Simulation summary

Cu2 S2 Se2 Sn1 Zn1 (space group Fmm2) by DFT-r2SCAN => unit cell volume (Z = 4) 684.5 Å³
N5 Sc1 Ti2 Zr1 (space group Cm) by DFT-PBEsol => unit cell volume (18 atoms) 205.6 Å³, volume per atom 11.42 Å³
Ba1 Bi2 Re1 (space group I-4m2) by SevenNet-l3i5 (machine-learned potential) => unit cell volume 504.8 Å³, number of formula units Z 4, volume per atom 31.55 Å³
Al2 Ga3 P5 (space group R3m) by DFT-PBE => unit cell volume (hexagonal axes) 625.6 Å³, number of formula units Z 3, volume per atom 20.85 Å³
Au1 Hf2 Rh1 (space group P4/mmm) by DFT-r2SCAN => unit cell volume (Z = 1) 73.24 Å³
Cs1 N2 Nb1 (space group Fd-3m) by DFT-PBEsol => unit cell volume 688.8 Å³, number of formula units Z 8
MgSiF6 (magnesium silicofluoride) (space group R-3) by r²SCAN+rVV10 => unit cell volume (hexagonal axes, 24 atoms) 258.2 Å³
Au3 Mg2 Ni1 (space group R-3m) by PET-OMat-S (machine-learned potential) => unit cell volume (hexagonal axes) 320.4 Å³, number of formula units Z 3
As1 O6 Te1 Tl1 (space group P312) by DFT-r2SCAN => unit cell volume (Z = 1) 139.4 Å³, volume per atom 15.49 Å³
Ti3Ta2C5 (space group C2/m) by DFT-r2SCAN => unit cell volume (Z = 2) 211.2 Å³
Ba2 Br1 I3 O8 (space group C2) by SevenNet-l3i5 (machine-learned potential) => unit cell volume (28 atoms) 651.1 Å³
Co1 La1 Sm2 (space group Pnma) by DFT-r2SCAN => unit cell volume (16 atoms) 448.6 Å³, volume per atom 28.04 Å³
Hf3 N5 Ti1 (space group Cmc21) by DFT-r2SCAN => unit cell volume (36 atoms) 409.3 Å³
Hf1 Pd2 Pt1 (space group I4/mmm) by DFT-r2SCAN => unit cell volume (Z = 2) 128.0 Å³, volume per atom 16.00 Å³
HfMo5N6 (space group C2/m) by DFT-PBE => unit cell volume (Z = 2) 251.0 Å³
Nb3 Ta4 W3 (space group Amm2) by DFT-r2SCAN => unit cell volume 345.3 Å³, number of formula units Z 2
Ca1 F12 Fr4 Mg3 (space group R-3m) by DFT-r2SCAN => unit cell volume (hexagonal axes) 1044 Å³, number of formula units Z 3
Cu1 In2 Sc1 (space group I4/mmm) by DFT-r2SCAN => unit cell volume 310.4 Å³, number of formula units Z 4
MoAs (space group I41md) by DFT-r2SCAN => unit cell volume 129.7 Å³, number of atoms in the cell 8, volume per atom 16.22 Å³
zinc-blende BeS (space group F-43m) by HSE06+D3 => unit cell volume 110.5 Å³, number of atoms in the cell 8
Al6 Co2 Cu2 Hf6 Pd1 Rh1 (space group P-6) by MACE-MPA-0 (machine-learned potential) => unit cell volume (18 atoms) 293.6 Å³
Co2 Si2 Ti1 (space group I4/mmm) by DFT-PBEsol => unit cell volume (Z = 2) 124.7 Å³
Bi2UO6 (bismuth uranate) (space group P-3m1) by r²SCAN+rVV10 => unit cell volume 123.8 Å³, number of atoms in the cell 9, volume per atom 13.75 Å³
Au1 Bi2 Tl5 (space group C2/c) by DFT-r2SCAN => unit cell volume (Z = 4) 970.6 Å³, volume per atom 30.33 Å³
Al1 Hf1 Pt1 (space group P-62m) by MACE-MPA-0 (machine-learned potential) => unit cell volume 158.2 Å³, number of atoms in the cell 9
In3AlP2Sb2 (space group Fmm2) by DFT-PBEsol => unit cell volume 899.4 Å³, number of formula units Z 4
Cs2PdF6 (space group Fm-3m) by PET-MAD-S 1.6 (machine-learned potential) => unit cell volume (Z = 4) 729.4 Å³, volume per atom 20.26 Å³
Cu1 Hf1 Pd1 (space group P4/mmm) by DFT-PBEsol => unit cell volume (Z = 2) 93.57 Å³, volume per atom 15.60 Å³
SnPbSi (space group P3m1) by DFT-PBE => unit cell volume 340.8 Å³, number of atoms in the cell 12, volume per atom 28.40 Å³
B2 Fe3 (space group P4/mbm) by DFT-PBEsol => unit cell volume (Z = 2) 83.73 Å³
Ca2CuSi (space group R3m) by r²SCAN+rVV10 => unit cell volume (hexagonal axes) 323.3 Å³, number of formula units Z 3
Br4 Cl2 K2 U1 (space group C2/m) by r²SCAN+U => unit cell volume (18 atoms) 630.5 Å³, volume per atom 35.03 Å³